Calculated properties

## Mg4CuZn (1 0 0) (I422, No. 97), 13.1 Å film
HSE06 results
density of states within about 0.2 eV of the Fermi level: 0.353 states/eV per atom

## glassy SnO2-Sb2O5 (molar ratio 98:2)
r2SCAN+rVV10 results
remark: a learned potential made the glass
density: 6.60 g/cm³

## MnCo2Zn2 (R-3m, No. 166)
r2SCAN+SOC results
orbital moments (spins along c, Co): 0.048 μB
orbital moments (spins along a, Co): 0.060 μB

## pyrochlore Sm2Ti2O7
r2SCAN results
electron density of states mass: 1.7 m_e
effective density of conduction states at 300 K: 5.7e+19 per cm³
distance to the next conduction band: 0.00 eV
hole mass: 1.4 m_e
hole density of states mass: 5.8 m_e
effective density of valence states at 300 K: 3.5e+20 per cm³

## CsLiHfSe3 (P21/m)
r2SCAN+rVV10 shifted to the HSE06 gap results
calculated onset above band gap: 0.32 eV
onset of direct absorption at 10 per μm: 3.21 eV
direct absorption at 589 nm: 0.34 per μm
efficiency of an ideal solar cell 0.5 μm thick by direct absorption: 16.5 %

## YBiO4 (P2/c)
r2SCAN results
electron density of states mass: 0.42 m_e
effective density of conduction states at 300 K: 6.8e+18 per cm³
distance to the next conduction band: 1.58 eV
hole mass: 3.2 m_e
hole density of states mass: 3.6 m_e
effective density of valence states at 300 K: 1.7e+20 per cm³

## glassy SiCNH (atomic ratio Si:C:N:H = 17:15:18:50, density 1.943 g/cm³)
r2SCAN+rVV10 results
remark: a learned potential made the glass; this method failed its lab check; its conductivities tend to be low
Allen-Feldman thermal conductivity (600 K): 0.948 W/(m K)

## La2PdAs (Cmcm, No. 63)
r2SCAN+rVV10 results
mean interband ε2 from 800 to 2500 nm: 15

## CePd2Al8 (C2/m)
r2SCAN results
resistivity times mean free path along worst axis: 35.4 ×10⁻¹⁶ Ω m²

## Ca2Co3O8 (P-1, No. 2)
r2SCAN+U results
energy above hull: 40 meV/atom
density: 4.43 g/cm³

## K5AgBi2 (R-3m, No. 166)
r2SCAN+rVV10 results
calculated least direct gap: 0.89 eV
calculated band gap with spin-orbit coupling: 0.31 eV

## TiRu2O6 (P21212, No. 18)
r2SCAN results
net moment: 0.00 μB per atom

## CdSiP2 (I-42d), +1.5% uniaxial strain along [100], other dimensions held
LDA results
energy relative to the unstrained cell: 1.712 meV/atom
uniaxial stress, positive in tension: 1.907 GPa

## CuPt-ordered InGaP2 (01-18), InGaP-terminated, with P beneath, from the bulk band edges
HSE06 results
surface electron affinity: 3.91 eV

## HfSiO4 (I41/amd), B on Si's site next to B on Si's site
HSE06 results
remark: the host may rearrange around B_Si–B_Si(0)
binding energy (positive if they attract) (between neutral defects): 0.68 eV

## rhombohedral FeF3, at 300 K
r2SCAN+U results
lattice thermal conductivity: 6.5 W/(m K)
isotopically pure lattice thermal conductivity: 6.5 W/(m K)
lattice thermal conductivity in 100 nm grains: 5.4 W/(m K)
lattice thermal diffusivity: 2.4 mm²/s
isochoric heat capacity: 2.68 MJ/(m³ K)
heat capacity weighted anharmonic linewidth percent of frequency: 2.7

## Mg2GaCr3S8 (R-3m)
r2SCAN results
shear modulus: 36.3 GPa
Young's modulus: 95.5 GPa
Poisson ratio: 0.32
density: 3.31 g/cm³
hydrostatic bulk modulus: 86.5 GPa
universal anisotropy index: 0.87

## α-quartz GeO2 (P3121, No. 152), nearest-neighbor V_{O}–V_{Ge} pair
HSE06 results
remark: v_Ge–v_O can rearrange into a lower defect; v_Ge can rearrange into a lower defect
binding energy (positive if they attract) (v_Ge(0) + v_O(+1) → v_Ge–v_O(+1)): 4.06 eV
binding energy (positive if they attract) (v_Ge(-2) + v_O(0) → v_Ge–v_O(-2)): 3.12 eV

## TiCo2Al5 (I4/mmm, No. 139)
MACE-MPA-0 (machine-learned potential) results
shear modulus (Hill average): 84.97 GPa
Young's modulus (Hill average): 208.0 GPa
elastic constant C11: 223.9 GPa
elastic constant C12: 61.07 GPa
elastic constant C13: 87.96 GPa
elastic constant C33: 208.3 GPa

## NiCo5O12 (C2/m, No. 12)
r2SCAN+U+rVV10 results
calculated band gap: 1.33 eV

## rutile-type IrO2
HSE06 results
spin moment of Ir: 0.42 μB

## V3NiP4 (Pm, No. 6)
r2SCAN results
energy of formation: -0.75 eV per atom

## NaBrO3 (P213, No. 198)
HSE06 results
calculated least direct gap: 6.35 eV
calculated band gap with spin-orbit coupling: 6.29 eV
measured: optical gap = 4.85 eV (single crystal, fundamental absorption, indirect transitions, optical absorption)

## single-layer BiOCl on a TiTe2 electrode
r2SCAN+rVV10 with HSE06 band edges results
remark: this method failed a lab check: a barrier's change between two contacts, against spectra
hole barrier: 3.191 eV

## K5AuP2 (P63/mmc, No. 194), conduction electrons
HSE06+SOC results
Seebeck coefficient at 300 K (doping 1e+18 per cm³): -345 μV/K
Seebeck coefficient at 300 K (doping 1e+19 per cm³): -160 μV/K

## glassy Se0.65Te0.22Ge0.13
r2SCAN+rVV10 results
remark: a learned potential made the glass
density: 4.58 g/cm³

## Nd32RhBi15Sb16 (Pm-3m, No. 221)
r2SCAN results
bulk modulus: 58 GPa

## Ra2NdCu2NbO8 (P4/mmm)
r2SCAN results
net moment without 4f moments: 0.00 μB per formula unit

## BaSrCuGeSi2 (Fmmm, No. 69)
r2SCAN results
volume: 24.4 Å³ per atom

## delta′-SrSiO3 (P21/c, No. 14), point defect V_{Sr}, site 4e at 0.22 0.1 0.13, in the growth that favours it most
r2SCAN with HSE06 band edges results
remark: further charges may be stable
formation energy with Fermi level in mid gap: 0.64 eV

## K4ZnAs2 (R-3m, No. 166)
r2SCAN+rVV10 and r2SCAN results
strongest infrared line: 333 cm-1
strongest infrared line's intensity: 226 km/mol
total infrared intensity: 731 km/mol
highest polar longitudinal frequency: 346 cm-1

## WTiSiGe3 (Cm, No. 8)
r2SCAN results
mean distance from the Ti site to its 10 nearest neighbours: 2.715 Å